First-principles data

formula & symmetry & theory & result \\
\hline
NaMnF3 & Pnma & BLYP & unit cell volume 268.4 Å³; number of formula units Z 4 \\
NaSbSe$_{2}$ & C2/c & r²SCAN+rVV10 & conventional cell volume (Z = 4) 424.0 Å³ \\
MgCd3O4 & Pm & DFT (PBEsol) & volume of the conventional unit cell 120.7 Å³; number of formula units Z 1 \\
cubic antiperovskite Ca$_{3}$PN & - & r²SCAN+rVV10 & cell volume 102.8 Å³; number of atoms in the cell 5 \\
TiMoGeSi$_{3}$ & C2 & PET-OMat-S (machine-learned potential) & conventional cell volume 171.4 Å³; number of formula units Z 2; volume per atom 14.28 Å³ \\
CSi$_{3}$O$_{8}$ & Fmm2 & MACE-MPA-0 (machine-learned potential) & unit cell volume (Z = 4) 753.8 Å³ \\
La$_{2}$Pt$_{2}$H & Amm2 & r²SCAN+rVV10 & cell volume V (Z = 2) 204.3 Å³ \\
Ti$_{6}$AgAu & Pm$\bar{3}$ & DFT (PBEsol) & cell volume 129.1 Å³; number of atoms in the cell 8 \\
Bi$_{2}$ScGaO$_{6}$ & Cm & r²SCAN+rVV10 & cell volume (20 atoms) 264.6 Å³ \\
Cu$_{2}$Ge$_{2}$O$_{5}$ & Cmmm & DFT (r2SCAN) & unit cell volume (Z = 4) 426.2 Å³ \\
BiPtTeCl & Pca2$_{1}$ & r²SCAN+rVV10 & volume of the unit cell 421.3 Å³; number of formula units Z 4 \\
ZnHg3S4 & P-43m & Stillinger-Weber (force field) & unit cell volume 190.1 Å³; number of atoms in the cell 8 \\
Ti$_{2}$MoAl & P4$_{2}$/mmc & hybrid DFT (HSE06) & volume of the conventional unit cell 126.7 Å³; number of atoms in the cell 8 \\
Na$_{2}$BaNpF$_{8}$ & I$\bar{4}$m2 & r²SCAN+U & unit cell volume 371.8 Å³; number of atoms in the cell 24 \\
Ta$_{6}$OsRu & P4/mmm & PET-OMat-S (machine-learned potential) & volume of the unit cell (Z = 1) 137.2 Å³ \\
CaTiSeO$_{6}$ & P312 & DFT (r2SCAN) & unit cell volume (9 atoms) 108.6 Å³ \\
YScRhPd & F-43m & DFT (r2SCAN) & cell volume 303.2 Å³; number of formula units Z 4 \\
wurtzite beryllium oxide & P6$_{3}$mc & vdW-DF3-opt2 & unit cell volume 27.45 Å³; number of formula units Z 2 \\
PrNi$_{5}$ & P6/mmm & OFR2 & cell volume V 81.84 Å³; number of atoms in the cell 6 \\
CsLiMgTe2 & C2/m & DFT (PBEsol) & unit cell volume 675.8 Å³; number of formula units Z 4 \\
lanthanum oxyfluoride & Pnma & DFT (r2SCAN) & cell volume V (Z = 4) 190.3 Å³ \\
type-I clathrate K$_{4}$Si$_{23}$ & - & PBE0 & cell volume 1084 Å³; number of atoms in the cell 54 \\
RbIrF6 & R-3m & HSEsol & unit cell volume (hexagonal axes) 397.1 Å³; number of atoms in the cell 24 \\
hcp Tm & P63/mmc & revPBE+D3 & unit-cell volume 58.32 Å³; number of atoms in the cell 2 \\